Within r²SCAN, SrAgAs (space group P6₃/mmc) (for T = 300 K) is found to have a phonon thermal conductivity of 2.5 W/m-K, an isotope-pure lattice thermal conductivity (LTC) of 2.5 W/m-K, a lattice thermal conductivity at a grain size of 100 nm of 1.9 W/m-K, a lattice contribution to the thermal diffusivity of 1.5 mm²/s, a constant-volume heat capacity of 1.62 MJ/(m³ K) and a specific-heat-weighted anharmonic phonon linewidth in percent of frequency of 2.1. BaMn(PO₄)₂ (space group C2/m) was studied in r²SCAN+U, where its atomic volume equals 13.1 Å^3/atom.